formula & space group & case & theory & result \\
\hline
BaPb2TeO8 & C2/m & - & r2SCAN & volume 17.0 Å3/atom \\
BaIr$_2$Al$_9$ & No. 191 & - & phonons alone in PBEsol, at 300 K & electron λ$_{mfp}$(300 K) 17.1 nm \\
KInI$_2$ & No. 166 & element: K & PBEsol, harmonic & lowest q = 0 optical phonon frequency ω calculated with PBEsol (imaginary frequencies given as negative) 49 1/cm; highest zone-centre vibrational frequency in PBEsol neglecting LO–TO splitting 112 1/cm; PBEsol-calculated frequency of the lowest-lying cell-doubling phonon (negative for an unstable mode) 20 1/cm; PBEsol frequency of the most unstable phonon mode (negative, or 0 if no mode is unstable) 0 1/cm; maximum phonon frequency (PBEsol) 133 1/cm; average phonon frequency (PBEsol) 62 1/cm \\
yttrium(III) selenide & No. 166 & two-dimensional structure, 1 layer & LDA & cleavage energy E$_{cl}$ 0.18 J/m2 \\